First-principles data

Calculations on orthorhombic C₃H₅NO₂SZn in No. 19 with r²SCAN+rVV10 yield a stiffness matrix element C44 of 11.1 GPa, a stiffness matrix element C55 of 22.9 GPa and a stiffness matrix element C66 of 17.7 GPa.

With PBEsol, we obtain for a trigonal KRuTeO₆(11-20) slab in No. 149 (10.4 Å thick) (remark: not the ground state; doubtful) a surface energy γ of 0.4 J m⁻².

With r²SCAN, we obtain for orthorhombic Ag₃PdF₆ in No. 69 a largest magnetic moment from the spin density integrated over an atomic sphere of 0.69 μB.

With r²SCAN+rVV10 and r²SCAN, we obtain for wurtzite-stannite Ag₂HgSnS₄ a stiffness matrix element C11 of 73.6 GPa, a stiffness matrix element C12 of 49.0 GPa, a stiffness matrix element C13 of 44.6 GPa, a stiffness matrix element C22 of 75.1 GPa, a stiffness matrix element C23 of 52.1 GPa and a stiffness matrix element C33 of 95.3 GPa.

Calculations on YNiGa in P-62m with r²SCAN yield a number of 4p electrons per gallium atom in filled states of 2.4 and a DOS-weighted average of E − EF over occupied Ga 4p states of -2.59 eV.

Calculations on triclinic KCa₂(HPO₄)(H₂PO₄)₃·2H₂O in No. 1 with GW (G0W0 from r²SCAN) yield a calculated E_gap of 9.0 eV.

Calculations on triclinic MgIn₂(BO₃)₂ in No. 2 (600 K) with r²SCAN yield an intragranular κ_lat along the a axis (grain size 100 nm) of 2.6 W/(m K), a b-axis lattice thermal conductivity of a single 100 nm grain of 1.7 W/(m K) and a single-grain lattice thermal conductivity κl (c axis, 100 nm grain) of 1.2 W/(m K).

With HSE06, we obtain for orthorhombic Y₃GeO₇ in No. 20 a high-frequency dielectric constant of 4.59, a n of 2.14, a birefringence Δn of 0.507, a reflectivity below the band gap of 0.132 and an electronic dipole polarizability of 18.0 Å³ per formula unit.

Calculations on substitutional chlorine on the oxygen site (Cl_O) in trigonal hafnium molybdate in No. 163 (site multiplicity 12, Wyckoff letter i, coordinates 0.05, 0.36, 0.8) with r²SCAN+rVV10 with HSE06 band edges (remark: further charges may be stable) yield a zero-phonon line for hole capture in charge state 0 of 3.57 eV, a relaxation energy for hole capture in charge state 0 of 1.01 eV, a mean energy of the phonons coupled to hole capture by a centre of charge 0 of 82 meV, a lower limit on the Huang–Rhys factor for hole capture by a center of charge 0 of 12.4, a classical NMP hole-capture barrier (initial charge state 0) of 1.61 eV and a luminescence band maximum for radiative capture of a hole by the defect with charge 0 of 2.56 eV.

Calculations on NaTaO2 in P-6m2 with r²SCAN yield a volumetric mass density of 9.00 g/cm^3 and a cohesive energy Ec of 6.11 eV/atom.

With r²SCAN+rVV10, we obtain for monoclinic C₁₂H₈CuN₆O₇ in No. 15 a ΔEf of -0.1 eV/atom.

Calculations on delafossite copper aluminum oxide in No. 166 with SevenNet-l3i5 (machine-learned potential) yield a ΔEf of -2.1 eV/atom.

Calculations on trigonal NaCaBiF₆ in No. 143 with r²SCAN yield a number of 6s electrons per bismuth atom in filled states of 1.9, an occupied Bi 6s band center relative to the valence band maximum of -7.07 eV, a number of 6p electrons per bismuth atom in filled states of 1.0, an occupied Bi 6p band center relative to the valence band maximum of -4.07 eV, a number of 2p electrons per fluorine atom in filled states of 5.7 and an occupied F 2p band center relative to the valence band maximum of -2.51 eV.

Calculations on monoclinic Nb₆C₂ON₃ in No. 8 (under biaxial strain of -2.4% in the (001) plane) with r²SCAN yield a cell volume per atom of 11 Å³ per atom.

Calculations on tetragonal Ag₃Al₅ in No. 99 with HSE06 yield a density of states within about 0.2 eV of the Fermi energy of 0.243 states/eV per atom.

With r²SCAN, we obtain for hexagonal Y₂Cu₂GeSi in No. 187 a Vzz at the Si nucleus of 0.09 ×10²¹ V/m² and an asymmetry parameter of the electric field gradient at Si of 0.00.

Calculations on Tl2SrFeCl6 in P21/c with r²SCAN+U+rVV10 yield a cell volume per atom of 28 Å³ per atom.

With r²SCAN+rVV10, we obtain for monoclinic Fr₅BrF₄ in No. 12 an effective mass of electrons in the [101] direction of 0.32 m_e, an electron effective mass along [010] of 0.34 m_e and a me* (14° from [10−1]) of 0.35 m_e.

Calculations on substitutional zinc on the tin site (Zn_Sn) (site 1 of 3) in orthorhombic Sr₂MgGa₃Sn₄ in No. 21 (1/12 substitution) with PET-OMAD-S (machine-learned potential) (remark: doubtful) yield a ΔE_sub of -0.1 eV.

With r²SCAN+rVV10 shifted to the HSE06 gap, we obtain for orthorhombic CsZnPuTe₃ in No. 63 a n∞ of 2.46, a high-frequency dielectric constant of 6.06, a n at 589 nm of 2.87, a birefringence Δn at long wavelengths of 0.197, a birefringence at a wavelength of 589 nm of 0.637 and a threshold energy for direct absorption of 1 per micrometer of 2.06 eV.

With r²SCAN, we obtain for tetragonal Zr₂Nb₂Rh in No. 139 an imaginary dielectric function ε2 (interband only) at 3 eV of 17 and an imaginary dielectric function ε2 (interband only) at 5 eV of 13.

Calculations on monoclinic K₄P₂S₆·4H₂O in No. 14 with r²SCAN yield a F_vib(50 K) of 132 meV/atom, a F_vib(100 K) of 129 meV/atom, a F_vib(200 K) of 116 meV/atom, a F_vib(298 K) of 96 meV/atom, a F_vib(600 K) of 1 meV/atom and a F_vib(1000 K) of -172 meV/atom.

With r²SCAN with spin–orbit coupling, we obtain for electrons as charge carriers in tetragonal Zr₃SnO₈ in No. 121 a thermopower S with 1e+18 carriers/cm³ at 600 K of -699 μV K⁻¹, a thermopower S with 1e+19 carriers/cm³ at 600 K of -502 μV K⁻¹, a thermopower S with 1e+20 carriers/cm³ at 600 K of -314 μV K⁻¹ and a thermopower S with 1e+21 carriers/cm³ at 600 K of -161 μV K⁻¹.

With r²SCAN+U shifted to the HSE06 gap, we obtain for Ti4O5 in I4/m a calculated optical absorption onset relative to Eg of 0.46 eV, a threshold energy for direct absorption of 10 per micrometer of 1.57 eV and an ideal solar cell efficiency for a 0.5 μm thick absorber with direct absorption only of 19.8 %.